## CrCmO4Cl (C2/m)
DFT (r2SCAN) results
electron mass (at 20° from c): 2.4 m_e
electron mass (at 2° from [101]): 3.0 m_e
electron mass (along b): 4.3 m_e

## Ti3O5 (C2/m)
r2SCAN+U results
electron mass (along b): 1.4 m_e
electron mass (at 29° from the normal to the ab plane): 2.8 m_e
electron mass (at 29° from a): 12 m_e

## NaPa(AsO4)2 (I-4m2)
DFT (r2SCAN) results
electron mass (in the ab plane): 18 m_e
electron mass (along c): 13 m_e

## Cs2Cu3PdF12 (R-3m)
DFT (r2SCAN) results
electron mass (in the ab plane): 2.5 m_e
electron mass (along c): 8.5 m_e

## CrGeIrO6 (P42nm)
r2SCAN+U results
electron mass (in the ab plane): 0.66 m_e
electron mass (along c): 4.1 m_e

## UCa5N4 (C2/m)
DFT (r2SCAN) results
electron mass (along b): 3.1 m_e
electron mass (at 11° from a): 4.7 m_e
electron mass (at 11° from the normal to the ab plane): 14 m_e

## Sr2LiNH2 (Pnma)
DFT (r2SCAN) results
electron mass (along a): 0.84 m_e
electron mass (along b): 3.3 m_e
electron mass (along c): 32 m_e

## PuPtCa2O6 (C2/m)
DFT (r2SCAN) results
electron mass (at 6° from a): 10 m_e
electron mass (along b): 11 m_e
electron mass (at 6° from the normal to the ab plane): 33 m_e

## FeCmTeO6 (P-31c)
r2SCAN+U results
electron mass (in the ab plane): 1.6 m_e

## DyLiTe2 (P-3m1)
r2SCAN+rVV10 results
electron mass (in the ab plane): 0.38 m_e
electron mass (along c): 1.1 m_e

## Mn5PbBr12 (C2/m)
r2SCAN+U+rVV10 results
electron mass (along b): 1.2 m_e
electron mass (along a): 1.2 m_e

## BiBa6As2P (P2_1/c)
r2SCAN+rVV10 results
electron mass (at 16° from the normal to the ab plane): 0.21 m_e
electron mass (along b): 0.29 m_e
electron mass (at 16° from a): 0.32 m_e

## ordered AgBSe1.5S0.5 (C2)
DFT (r2SCAN) results
electron mass (at 29° from the normal to the ab plane): 0.25 m_e
electron mass (at 29° from a): 0.38 m_e
electron mass (along b): 0.41 m_e

## RbAtF2 (R-3m)
DFT (r2SCAN) results
electron mass (in the ab plane): 1.1 m_e
electron mass (along c): 0.59 m_e

## FeLiNaCl5 (C2/c)
r2SCAN+U+rVV10 results
electron mass (at 3° from c): 36 m_e

## Ra2PoSe2 (I4/mmm)
r2SCAN+rVV10 results
electron mass (in the ab plane): 0.83 m_e
electron mass (along c): 0.40 m_e

## SmTbP2O8 (I-4m2)
DFT (r2SCAN) results
electron mass (in the ab plane): 1.7 m_e
electron mass (along c): 1.9 m_e

## H3B3O6 (Pnma)
r2SCAN+rVV10 results
electron mass (along b): 0.49 m_e
electron mass (along c): 0.63 m_e
electron mass (along a): 0.64 m_e

## MgAg3K3Br8 (R-3m)
r2SCAN+rVV10 results
electron mass (in the ab plane): 0.32 m_e
electron mass (along c): 0.36 m_e

## LaBaF5 (C2/c)
DFT (r2SCAN) results
electron mass (at 4° from c): 18 m_e

## KGeH3 (Pnma)
DFT (r2SCAN) results
electron mass (along a): 0.44 m_e
electron mass (along b): 1.9 m_e
electron mass (along c): 1.9 m_e

## RbAtF (I4/mmm)
r2SCAN+rVV10 results
electron mass (in the ab plane): 1.1 m_e
electron mass (along c): 0.43 m_e

## Zn4MnTe5 (Cm)
r2SCAN+rVV10 results
electron mass (at 8° from a): 0.80 m_e
electron mass (along b): 1.5 m_e
electron mass (at 8° from the normal to the ab plane): 3.6 m_e

## C12H14O7 (P2_1)
r2SCAN+rVV10 results
electron mass (along a): 21 m_e
electron mass (along b): 30 m_e